We ran SevenNet-l3i5 (machine-learned potential) on a Ca-on-Sc substitution (site 2 of 4) in rhombohedral Sc4Sr3O9 (space group R3, no. 146) (substitution level 1/8) and found that its ΔE_sub is 3.21 eV.
We ran r2SCAN on a Ge-on-Sn substitution in orthorhombic SrSnO3 (strontium tin oxide) (space group Imma, no. 74) (substitution level 1/6) and found that its ΔE_sub is 0.45 eV.
We ran r²SCAN+rVV10 on a Pt-on-Si substitution in C40 chromium disilicide (substitution level 1/18) and found that its ΔE_sub is 1.40 eV.
We ran r²SCAN+rVV10 on an In-on-Sn substitution in trigonal SnZrHf2Se8 (space group P3m1, no. 156) (substitution level 1/4) (remark: doubtful: it includes the strain energy of another functional's geometry) and found that its ΔE_sub is 0.30 eV.
When Br substituting for S in Rh3Bi2S2 (space group I213) (1 in 8) is calculated with MS-PBEl (remark: doubtful: it includes the strain energy of another functional's geometry), the ΔE_sub is 0.92 eV.
When Cu substituting for Au (next to 10 Au and 2 Sc) in ScAu5 (space group P-62m) (1 in 30) is calculated with HSE06 (remark: doubtful: it includes the strain energy of another functional's geometry), the ΔE_sub is 0.04 eV.
When a Sc-on-Cu substitution in copper(II) aluminate spinel (substitution level 1/4) is calculated with PBEsol, the ΔE_sub is -7.48 eV.
We ran PBEsol on a Li-on-Fe substitution in L12 PtFe3 (substitution level 1/24) and found that its ΔE_sub is -0.02 eV.
When a Mo-on-Al substitution in chalcopyrite silver aluminum ditelluride (substitution level 1/8) is calculated with LDA (remark: doubtful: it includes the strain energy of another functional's geometry), the ΔE_sub is 3.58 eV.
When a Bi-on-Si substitution in wurtz-stannite CdCu2SiSe4 (substitution level 1/4) is calculated with r²SCAN+SOC (remark: doubtful: it includes the strain energy of another functional's geometry), the ΔE_sub is 1.81 eV.
We ran PBEsol on an In-on-Nb substitution in AlB2-type niobium diboride (space group P6/mmm, no. 191) (substitution level 1/8) and found that its ΔE_sub is 5.68 eV.
When a P-on-S substitution (site 2 of 2) in trigonal TaHf2S4Se2 (space group P-3m1, no. 164) (substitution level 1/16) is calculated with r2SCAN (remark: doubtful: it includes the strain energy of another functional's geometry), the ΔE_sub is 2.58 eV.